Q: What does DFT (r2SCAN) give for rhombohedral Cu4Ti7S16 (space group #160)?
A: The energy above hull is 0.0 meV/atom, the cohesive energy is 4.79 eV/atom, the states at Fermi level is 0.11 per eV per atom, the unenhanced Sommerfeld coefficient is 7.0 mJ/(mol K²) and the density is 3.70 g/cm³.

Q: What does DFT (r2SCAN) give for monoclinic Cr2Ni5Rh2 (space group #12)?
A: The energy above hull is 86 meV/atom, the cohesive energy is 4.55 eV/atom, the states at Fermi level is 1.10 per eV per atom, the unenhanced Sommerfeld coefficient is 23.40 mJ/(mol K²) and the density is 9.45 g/cm³.

Q: What does DFT (r2SCAN) give for hexagonal YCu2Al3 (space group #191)?
A: The energy above hull is 0.0 meV/atom, the cohesive energy is 4.26 eV/atom, the states at Fermi level is 0.25 per eV per atom, the unenhanced Sommerfeld coefficient is 3.48 mJ/(mol K²) and the density is 5.00 g/cm³.

Task: estimate the DFT (r2SCAN) result for orthorhombic CuPdO3 (space group #36).
Answer: energy above hull 80 meV/atom, cohesive energy 3.81 eV/atom, states at Fermi level 0.36 per eV per atom, unenhanced Sommerfeld coefficient 4.20 mJ/(mol K²) and density 6.95 g/cm³

Task: estimate the DFT (r2SCAN) result for tetragonal La2Au3Ga4Sn (space group #115).
Answer: energy above hull 15 meV/atom, cohesive energy 3.99 eV/atom, states at Fermi level 0.34 per eV per atom, unenhanced Sommerfeld coefficient 8.1 mJ/(mol K²), density 9.81 g/cm³ and formation energy with spin-orbit coupling -0.737 eV/atom

Q: What does DFT (r2SCAN) give for hexagonal HfTiZn6 (space group #187)?
A: The energy above hull is 28 meV/atom, the cohesive energy is 2.70 eV/atom, the states at Fermi level is 0.51 per eV per atom, the unenhanced Sommerfeld coefficient is 9.60 mJ/(mol K²), the density is 8.51 g/cm³ and the formation energy with spin-orbit coupling is -0.215 eV/atom.

Task: estimate the DFT (r2SCAN) result for tetragonal RuPd3Al4 (space group #123).
Answer: energy above hull 30 meV/atom, cohesive energy 5.01 eV/atom, states at Fermi level 0.29 per eV per atom, unenhanced Sommerfeld coefficient 5.52 mJ/(mol K²) and density 7.86 g/cm³

Q: What does DFT (r2SCAN) give for Li2Ca (space group Fd-3m)?
A: The energy above hull is 0.0 meV/atom, the cohesive energy is 1.77 eV/atom, the states at Fermi level is 0.72 per eV per atom, the unenhanced Sommerfeld coefficient is 5.07 mJ/(mol K²) and the density is 1.05 g/cm³.

Task: estimate the DFT (r2SCAN) result for monoclinic CoNi3Pd4 (space group #12).
Answer: energy above hull 56 meV/atom, cohesive energy 4.35 eV/atom, states at Fermi level 1.05 per eV per atom, unenhanced Sommerfeld coefficient 19.84 mJ/(mol K²) and density 10.5 g/cm³

Q: What does DFT (r2SCAN) give for La6ScZn5 (space group Cmmm)?
A: The energy above hull is 58 meV/atom, the cohesive energy is 3.15 eV/atom, the states at Fermi level is 0.88 per eV per atom, the unenhanced Sommerfeld coefficient is 24.8 mJ/(mol K²) and the density is 6.17 g/cm³.

Task: estimate the DFT (r2SCAN) result for tetragonal MgTaPd2 (space group #123).
Answer: energy above hull 70 meV/atom, cohesive energy 4.94 eV/atom, states at Fermi level 0.49 per eV per atom, unenhanced Sommerfeld coefficient 4.64 mJ/(mol K²), density 10.98 g/cm³ and formation energy with spin-orbit coupling -0.472 eV/atom

Q: What does DFT (r2SCAN) give for orthorhombic MnGeO (space group #31)?
A: The energy above hull is 272 meV/atom, the cohesive energy is 4.32 eV/atom, the states at Fermi level is 0.18 per eV per atom, the unenhanced Sommerfeld coefficient is 1.26 mJ/(mol K²) and the density is 5.81 g/cm³.